We ran r²SCAN on NiSc2Sn in P21/m, monoclinic and found that its cell volume per atom is 19.6 Å³ per atom.
When Ag3AuPt3 in P63/m, hexagonal is calculated with r²SCAN, the platinum 5d density of states at the Fermi energy per eV per platinum atom is 0.64, the silver 4d density of states at the Fermi energy per eV per silver atom is 0.053 and the gold 5d density of states at the Fermi energy per eV per gold atom is 0.096.
We ran r²SCAN on the (10-11) surface of alpha-NaFeO2-type SrHfN2 in R-3m (ending in half a plane of Sr over N, from the bulk band edges) (remark: The ionisation energy lies outside the usual range, so it may be wrong) and found that its surface electron affinity is 1.12 eV.
When a (210)-oriented AlCoMn2 surface in P42/mnm, tetragonal is calculated with r²SCAN, the surface energy σ is 2.00 J m⁻².
We ran r2SCAN+rVV10 on Br6CaIr in C2/m, monoclinic and found that its m_h at 5° to [100] is 3.6 m0, its hole effective mass along [010] is 3.7 m0 and its hole effective mass at 5° from the c* axis is 7.8 m0.
When Si at the B position in cristobalite-like BO4P is calculated with r2SCAN with HSE06 band edges, the number of unpaired electrons (q = +1) is 0.00, the number of unpaired electrons (q = -1) is 0.00, the number of unpaired electrons (q = -2) is 1 and the number of unpaired electrons (q = -3) is 0.00.
When C2UY in R-3m, rhombohedral is calculated with r²SCAN, the N(E_F) including spin-orbit coupling is 0.42 per eV per atom.
We ran r2SCAN+rVV10 on rhombohedral Bi2Se3 and found that its electron effective mass is 0.18 m0. As measured, it has an electron mass of 0.16 m_e (density-of-states, from transport, extrapolated to band edge).
When I-42d AgAlTe2(103) on Pnma SrIn2O4(100) is calculated with r2SCAN+rVV10 with HSE06 band edges, the ΔE_v (AgAlTe2 relative to SrIn2O4) is 2.60 eV and the ΔE_c (AgAlTe2 relative to SrIn2O4) is 1.07 eV.
When C4H11NO4 in Pca21, orthorhombic is calculated with r2SCAN+rVV10, the 2p orbital population per C atom (occupied states) is 2.7, the occupied C 2p band center relative to the valence band maximum is -5.08 eV, the 1s orbital population per H atom (occupied states) is 0.6, the occupied H 1s band center relative to the valence band maximum is -5.38 eV, the 2p orbital population per O atom (occupied states) is 4.6 and the occupied O 2p band center relative to the valence band maximum is -3.00 eV.
When the 119Sn Mössbauer spectrum of Ac3BiO14Sn4 in R-3m, rhombohedral is calculated with r²SCAN, the average isomer shift relative to CaSnO3 or SnO2 is 0.14 mm/s.
We ran r2SCAN with HSE06 band edges on S at the O position in I3O9Sm in P21/c, monoclinic (site 4e at 0.36 0.66 0.05) (remark: further charges may be stable) and found that its no-phonon line energy for electron trapping by the defect in charge state +1 is 2.68 eV, its E_rel (e⁻ capture at q = +1) is 0.88 eV, its average phonon energy for electron capture in charge state +1 is 55 meV, its lower bound to the Huang-Rhys S factor for electron capture at a centre in charge state +1 is 16.0, its classical barrier for nonradiative electron capture in the +1 charge state is 0.93 eV and its luminescence band maximum for radiative capture of an electron by the defect with charge +1 is 1.81 eV.